Calculated properties

Cu$_{2}$HfIn (space group Fm-3m) by r2SCAN with the coupling to phonons => r2SCAN Sommerfeld coefficient 3.69 mJ/(mol K²)
Zr2CO (space group C2/c) by r2SCAN with the coupling to phonons => r2SCAN Sommerfeld coefficient 4.12 mJ/(mol K²)